With DFT (r2SCAN), we obtain for trigonal HgZn2S2Te (space group P3m1, trigonal) a unit cell volume (Z = 2) of 293.6 Å³ and a volume per atom of 24.47 Å³.
Calculations on rhombohedral RbPaCl6 (rubidium protactinium chloride) (space group R-3m, rhombohedral) with r²SCAN+rVV10 yield a unit cell volume (hexagonal axes) of 744.5 Å³, a number of formula units Z of 3 and a volume per atom of 31.02 Å³.
Calculations on monoclinic CdSe (cadmium selenide) (space group C2, monoclinic) with MACE-MPA-0 (machine-learned potential) yield a unit cell volume (12 atoms) of 318.9 Å³.
With vdW-DF3-opt2, we obtain for tetragonal Ga4C2SSe (space group I-4, tetragonal) a unit cell volume of 264.7 Å³, a number of formula units Z of 2 and a volume per atom of 16.55 Å³.
Calculations on CsKNa2Li12Si4O16 (space group I4/m) with DFT (r2SCAN) yield a unit cell volume (72 atoms) of 769.0 Å³ and a volume per atom of 10.68 Å³.
Calculations on Ba2SrLu4O9 (space group R3) with DFT (r2SCAN) yield a unit cell volume (hexagonal axes) of 765.0 Å³ and a number of atoms in the cell of 48.
Calculations on orthorhombic InGaSiS4 (space group I222, orthorhombic) with DFT (r2SCAN) yield a unit cell volume of 361.3 Å³, a number of formula units Z of 2 and a volume per atom of 25.81 Å³.
With DFT (r2SCAN), we obtain for monoclinic TlCu7Pd24S14 (thallium copper palladium sulfide) (space group Cm, monoclinic) a unit cell volume of 1432 Å³ and a number of formula units Z of 2.
With DFT (r2SCAN), we obtain for monoclinic WV3Si3Ge (space group Pm, monoclinic) a unit cell volume of 109.9 Å³ and a number of formula units Z of 1.
Calculations on orthorhombic GaAs (gallium arsenide) (space group Cmc2_1, orthorhombic) with DFT (LDA) yield a unit cell volume of 178.5 Å³ and a number of formula units Z of 4.
Calculations on rhombohedral CuAlTe2 (copper aluminum telluride) (space group R3m, rhombohedral) with LAK yield a unit cell volume (hexagonal axes) of 347.7 Å³ and a number of formula units Z of 3.
With DFT-PBEsol, we obtain for MnP-type PtGe a unit cell volume of 129.5 Å³, a number of formula units Z of 4 and a volume per atom of 16.19 Å³.
Calculations on trigonal Nb4CSb2P (space group P-3m1, trigonal) with OFR2 yield a unit cell volume of 137.4 Å³ and a number of formula units Z of 1.
With DFT-PBEsol, we obtain for tetragonal TaRuRhAl intermetallic (space group P4mm, tetragonal) a unit cell volume (4 atoms) of 57.41 Å³.
Calculations on tetragonal LaCo2B2 (lanthanum cobalt boride) (space group I4/mmm, tetragonal) with r²SCAN+SOC yield a unit cell volume of 131.8 Å³ and a number of formula units Z of 2.
Calculations on tetragonal Sr2SiAl7 (space group P-4m2, tetragonal) with DFT-PBEsol yield a unit cell volume (10 atoms) of 214.9 Å³.